DFT results

With r2SCAN+rVV10, we obtain for LiLuTeSe (space group P-3m1) a K of 41 GPa, an elastic shear modulus of 24 GPa and an E of 60 GPa. With r2SCAN, we obtain for ZnAl₂O₄ spinel a K of 213 GPa, an elastic shear modulus of 110 GPa and an E of 281 GPa. Experimentally, it has a bulk modulus of 207 GPa (spinel, single crystal, 298 K, adiabatic, Brillouin scattering), a shear modulus of 95.1 GPa (gahnite, Voigt-Reuss-Hill average, Brillouin scattering) and a Young's modulus of 230 GPa (ceramic).